compound, space group, system, method, result
NiAs-type titanium(II) sulfide, -, -, PET-MAD-S 1.6 (machine-learned potential), wavenumber of the lowest-lying optical phonon at the Brillouin zone centre (negative if imaginary) 217.2 cm-1
titanite-type CaGe2O5, C2/c, -2% uniaxial strain along [010], DFT-r2SCAN, wavenumber of the lowest-lying optical phonon at the Brillouin zone centre (negative if imaginary) 85.97 cm-1; average ε∞ 3.519; directionally averaged long-wavelength refractive index 1.876
ZrTiCSe, P6_3mc, -, DFT-r2SCAN, "Se 4p orbital occupancy per atom 4.6; selenium 4p band centre (filled states only, Fermi level at zero) -4.63 eV"
Ba2Al3O6F, P-1, -, DFT-r2SCAN, E_form -3.43 eV/atom